Calculated properties

Within r²SCAN, ScMgPtCu (F-43m) is found to have a plasma energy ħω_p of 6.31 eV, a root-mean-square Fermi velocity of 6.89 ×10⁵ m/s and a product of resistivity and mean free path of 8.78 ×10⁻¹⁶ Ω m².

tetragonal Li3InP2 (I-42d) was studied in r²SCAN, where its cell volume per atom equals 18.0 A^3/atom.

monoclinic LiCrP2O7 (P21) was studied in r2SCAN+U, where its distance to the convex hull equals 0.0 meV per atom and its D_calc equals 3.07 g cm⁻³. As measured, LiCrP2O7 (P21) has a density of 3.09 g/cm³ (calculated from X-ray cell, X-ray diffraction).

orthorhombic Mg2SO (Cmmm) (+1.8% [010]/[100] shear strain) was studied in r²SCAN (remark: without LO-TO splitting), where its highest-frequency Γ mode without LO–TO splitting equals 549 cm-1.

Within r2SCAN+rVV10, monoclinic Tl2HgSnCl4 (C2/m) is found to have an average Bader charge of Tl of 0.71 e, an average Bader charge of Hg of 0.04 e, an average Bader charge of Sn of 1.34 e and an average Bader charge of Cl of -0.70 e.

Within r²SCAN, triclinic Ba2Ir2As2N (P-1) is found to have a Vzz at the Ba nucleus of 6.40 ×10²¹ V/m², an electric field gradient asymmetry η at the barium nucleus of 0.65, an absolute value of eQV_zz/h at the barium nucleus of 36.5 MHz, a maximum barium nuclear quadrupole resonance (NQR) frequency of 19.5 MHz, a Vzz at the As nucleus of -6.23 ×10²¹ V/m² and an electric field gradient asymmetry η at the arsenic nucleus of 0.53.

Within r2SCAN with HSE06 band edges, a lanthanum substitutional on strontium (La_Sr) in orthorhombic SrLuCuS3 (Cmcm) (defect formation energy minimized over growth conditions) is found to have a formation energy E_f of the defect with charge +1 for a Fermi level at the top of the valence band of -1.06 eV and a formation energy E_f of the defect with charge 0 for a Fermi level at the top of the valence band of 1.17 eV.

Within MACE-MPA-0 (machine-learned potential), rhombohedral Hf2Ti2Ru (R-3m) is found to have a cell volume per atom of 17.9 A^3/atom.

Zr2WCo3 (R-3m) was studied in r²SCAN, where its MFA critical temperature Tc equals 463 K, its magnon bandwidth equals 371 meV and its highest magnon speed equals 45 km s⁻¹.

Within r²SCAN, cubic La2Pd2O7 (Fd-3m) is found to have a ⟨V_Bader⟩(La) of 17.4 Å³, a ⟨V_Bader⟩(Pd) of 11.7 Å³ and a ⟨V_Bader⟩(O) of 12.4 Å³.

Sr2AgZn4Si3 (P-4m2) was studied in r²SCAN, where its formation energy equals -0.32 eV per atom.

BaPdZn3 (Cmcm) was studied in r²SCAN, where its cell volume per atom equals 21.0 A^3/atom.

tetragonal Hf2MnIr2NiAl2 (P-4m2) was studied in GGA-PBEsol, where its density of states within about 0.2 eV of the Fermi energy equals 0.524 states/eV per atom, its modulus of rigidity (Hill average) equals 84.46 GPa, its aggregate Young's modulus Y (VRH) equals 223.1 GPa, its single-crystal elastic constant C11 equals 334.2 GPa, its single-crystal elastic constant C12 equals 122.7 GPa and its single-crystal elastic constant C13 equals 167.1 GPa.

orthorhombic LuGaO3 was studied in r²SCAN, where its hole effective mass along the b axis equals 4.2 mₑ, its effective mass of holes in the a direction equals 9.2 mₑ and its m*h,∥c equals 17 mₑ.

Within r2SCAN+rVV10 shifted to the HSE06 gap, rhombohedral TlYIn2Br6 (R3) is found to have a refractive index in the long-wavelength limit of 2.10, an optical permittivity ε_opt of 4.41, a real part of the complex refractive index at 589 nm of 2.21, a birefringence Δn at long wavelengths of 0.046, a refractive-index anisotropy at 589 nm of 0.047 and an Abbe value of 14.

The (101) facet of tetragonal Y5Sc4In4 (I4/m) (8.8 Å thick layer) was studied in r2SCAN+D3(BJ), where its density of states within about 0.2 eV of the Fermi energy equals 1.308 states/eV per atom.

A 2D slab of monoclinic PbCdBr2I2 (C2/m) (1-layer-thick film) was studied in HSE06+BSE, where its lowest direct exciton binding energy equals 1.327 eV and its spectral position of the lowest-energy bright exciton equals 2.952 eV.

tetragonal MgInCrO4 (P4122) (600 K) was studied in r2SCAN+U, where its κL equals 11 W/(m K), its phonon thermal conductivity of the isotopically pure crystal equals 11 W/(m K), its phonon thermal conductivity κph in grains of size 100 nm equals 6.5 W/(m K), its thermal diffusivity α (lattice only) equals 3.3 mm²/s, its isochoric heat capacity Cv equals 3.37 MJ/(m³ K) and its anharmonic linewidth/frequency (heat-capacity-weighted, %) equals 1.9.

C11H16BrN (P21) was studied in r2SCAN + spin-orbit coupling, where its hole-band spin splitting equals 15 meV, its linear spin-splitting coefficient for holes equals 0.10 eV Å and its conduction-band spin splitting equals 0.00 meV.

monoclinic InBO3 (C2/c) was studied in r²SCAN, where its D_calc equals 5.74 g cm⁻³, its energy above the lowest-energy combination of other phases equals 115 meV per atom and its cohesive energy per atom equals 5.57 eV per atom.

high-temperature BaGeO3 was studied in r²SCAN, where its Fröhlich effective mass for holes equals 6.0 mₑ and its Frohlich mass (electron) equals 0.43 mₑ.

Within r²SCAN, tetragonal TiCuSb (I4/mmm) is found to have an ε2^inter(3 eV) of 13 and an ε2^inter(5 eV) of 12.

A sheet of Hf3Zr2S2Se8 (Cm) (2 layers) was studied in r2SCAN+D3(BJ), where its hole eff. mass (directional harmonic avg.) equals 0.211 mₑ.

Zn in dilute solid solution in beta-Sn was studied in r²SCAN (remark: it replaces Sn), where its ΔH_sol (elemental solute reference) equals 0.38 eV, its ΔV on adding the solute equals -12.0 Å³ per solute atom and its strongest solute–vacancy binding energy among neighboring sites equals 0.00 eV.

hexagonal Hf5ZnSb3 (P63/mcm) was studied in PBEsol + spin-orbit coupling, where its plasma frequency along the a axis equals 2.0 eV and its plasma frequency ωp along c equals 2.5 eV.

LaNiRhGe2 (I-4m2) was studied in r²SCAN, where its formation energy equals -0.79 eV per atom.

Within r2SCAN+U+rVV10 shifted to the HSE06 gap, rhombohedral Mg3VI8 (R-3m) is found to have a refractive index perpendicular to the c axis at 589 nm of 2.12 and a refractive index at 589 nm for light polarized along c of 2.06.

A neutral bromine-site vacancy (V_Br) in tetragonal Rb2MgCl2Br2 (I4/mmm) (35-atom cell, chemical potentials of the pure elements) was studied in GGA-PBEsol, where its defect formation enthalpy ΔHf equals 4.08 eV.

FrCeCuTe3 (Cmcm) was studied in r2SCAN+rVV10, where its cell volume per atom equals 35.8 A^3/atom.

Within r²SCAN, the Mössbauer hyperfine parameters of 119Sn in monoclinic SnP4O12 (C2/c) is found to have an isomer shift at Sn nuclei (CaSnO3 or SnO2 standard) of -0.35 mm/s, a Sn Mössbauer ΔEQ of 0.51 mm/s, a Vzz at the Sn nucleus of -5.79 ×10²¹ V/m² and an electric field gradient asymmetry η at the tin nucleus of 0.58.

The (211) facet of pyrochlore Mn2In2O7 was studied in r²SCAN, where its surface ionisation energy equals 5.75 eV.

Within r2SCAN+rVV10, rhombohedral Y2InP (R-3m) is found to have a shear modulus μ of 37.8 GPa, a modulus of elasticity in tension of 95.2 GPa, a Poisson coefficient of 0.26, a D_calc of 5.17 g cm⁻³, a B of 66.4 GPa and a universal anisotropy index A^U of 1.8.